monoclinic Ag₂Te by Meep, on r2SCAN+rVV10 -> wire grid polariser extinction ratio (ER) at 365 nm 35.1 dB, TM transmittance of the wire grid at 365 nm 64 %